Calculated properties

| compound | space group | case | functional | calculated bandgap [eV] | experiment |
|---|---|---|---|---|---|
| tetragonal ZnIn2S4 | P-42m | - | BLYP | 1.51 | ZnIn2S4 (phase not stated): band gap 2.29 eV |
| triclinic (Se4S2)(Se6)2 | P-1 | - | HSE06 | 2.29 | - |
| orthorhombic Y5IrPd2 | Pbam | - | r2SCAN | 0.00 | - |
| Ta2Nb2AsN3 | Pmm2 | -0.8% biaxial strain in the (001) plane | HSE06 | 0.35 | - |
| rhombohedral ordered GeS1.75Te0.25 | R3m | - | M11-L | 0.00 | - |
| orthorhombic CuHg2CdGaTe5 | C2221 | - | HSE06 | 0.76 | - |
| TiMo2 | I4/mmm | (110) surface, 4.4 Å film | HSE06 | 0.00 | - |
| Rb2CeUTe4 | P2/m | - | HSE06 | 1.03 | - |